[DFT-r2SCAN] Ga6Mo2NbPt2 [Cm, #8]: density of states within about 0.4 eV of the Fermi level = 0.457 states/eV per atom
[rev-vdW-DF2] MoS8Ta2W [P-6m2, #187], sulfur-site antimony (site 2 of 4), Sb doping level: 12.5%: density of states within about 0.4 eV of the Fermi level = 0.483 states/eV per atom
[HSE12s] Ge8NbTi3 [C222, #21], titanium-site hafnium (site 2 of 2), substituted fraction x = 1/6: density of states within about 0.4 eV of the Fermi level = 0.256 states/eV per atom
[DFT-HSE06] N2ScZr [P4/mmm, #123], scandium-site molybdenum, substituted fraction x = 1/8: density of states within about 0.4 eV of the Fermi level = 0.222 states/eV per atom
[rVV10] HfSe3 [P21/m], Ru substituting for Hf, 1 in 8: density of states within about 0.4 eV of the Fermi level = 0.234 states/eV per atom
[r²SCAN+D3(BJ)] Au8SnSi [P-42m]: density of states within about 0.4 eV of the Fermi level = 0.169 states/eV per atom
[DFT-HSE06] beta-AuTi3, gold-site sodium, substituted fraction x = 1/8: density of states within about 0.4 eV of the Fermi level = 0.628 states/eV per atom
[r²SCAN+SOC] MoSn2 [I4/mcm, #140]: density of states within about 0.4 eV of the Fermi level = 0.439 states/eV per atom
[DFT-HSE06] Hf4Si4TaW3 [I-42m, #121]: density of states within about 0.4 eV of the Fermi level = 0.374 states/eV per atom
[DFT-r2SCAN] Ba4InMg [P4/mmm, #123]: density of states within about 0.4 eV of the Fermi level = 0.946 states/eV per atom
[r²SCAN+SOC] Hf2RuZn [P4/mmm, #123], neutral hafnium vacancy, 32-atom supercell: density of states within about 0.4 eV of the Fermi level = 0.437 states/eV per atom
[AM05] TiW [P42/mmc]: density of states within about 0.4 eV of the Fermi level = 1.341 states/eV per atom